Computed values

Task: estimate the optB86b-vdW result for orthorhombic AgBiSCl$_2$ (Cmcm).
Answer: unit cell volume (Z = 4) 478.0 Å³

Q: What does SevenNet-l3i5 (machine-learned potential) give for cubic YNi$_2$ (Fd-3m)?
A: The volume of the unit cell (Z = 8) is 370.4 Å³.

Q: What does PET-MAD-S 1.6 (machine-learned potential) give for trigonal Al$_2$GaP$_2$As (P3m1)?
A: The cell volume V is 127.2 Å³ and the number of formula units Z is 1.

Task: estimate the r2SCAN meta-GGA result for tetragonal CaCo$_2$P$_2$ (P4/nmm).
Answer: volume of the unit cell (Z = 2) 137.4 Å³

Q: What does DFT (PBEsol) give for Mn3Co5 (Pmm2)?
A: The cell volume V is 79.88 Å³ and the number of formula units Z is 1.

Task: estimate the r2SCAN meta-GGA result for monoclinic Co$_{16}$Ru$_{47}$Zn (Cm).
Answer: volume of the conventional unit cell (128 atoms) 1635 Å³ and volume per atom 12.77 Å³

Task: estimate the MACE-MPA-0+D3(BJ) (machine-learned potential) result for rhombohedral YSc$_2$AlO$_6$ (R3).
Answer: unit-cell volume (hexagonal axes, Z = 3) 347.6 Å³

Q: What does HSE06 hybrid DFT give for Ni2Cu2Zn3Sn (P63/mmc)?
A: The cell volume V is 218.6 Å³, the number of formula units Z is 2 and the volume per atom is 13.66 Å³.

Task: estimate the r2SCAN meta-GGA result for orthorhombic Cu$_2$Ga$_2$SeTe$_3$ (Amm2).
Answer: cell volume V 836.2 Å³ and number of atoms in the cell 32

Q: What does DFT (PBEsol) give for orthorhombic Y$_3$GaO$_6$ (Cmc2$_1$)?
A: The unit cell volume (40 atoms) is 521.5 Å³ and the volume per atom is 13.04 Å³.

Q: What does HSE06 hybrid DFT give for hexagonal copper(III) fluoride (CuF$_3$) (P6$_3$22)?
A: The cell volume V (Z = 2) is 87.63 Å³.

Task: estimate the HSE06+D3 result for rhombohedral As$_2$Te$_2$Se (R-3m).
Answer: conventional cell volume (hexagonal axes) 369.9 Å³ and number of atoms in the cell 15